{"compound": "amorphous Al22Zr78", "method": "r²SCAN", "remark": "a learned potential made the glass", "density [g/cm³]": 5.899, "mean coordination": 12.23, "mean bond length [Å]": 3.133, "formation energy [eV/atom]": -0.114}
{"compound": "Mg3N2", "space_group": "P63/mmc", "system": "-2.25% biaxial strain in the (0001) plane, other dimensions held", "method": "HSE", "lowest optical phonon at the zone centre (negative if imaginary) [cm⁻¹]": 141.7}
{"compound": "CsFeInH6", "space_group": "P312, #149", "method": "r²SCAN", "electron mass (in the ab plane) [m_e]": 1.4, "electron mass (along c) [m_e]": 1.4}
{"compound": "Ba2As2O7", "space_group": "P-1, #2", "method": "r²SCAN", "electron Frohlich coupling": 3.16, "electron polaron binding [meV]": 131, "electron polaron mass [m_e]": 0.98, "hole Frohlich coupling": 19.6, "mean longitudinal polar phonon [meV]": 40}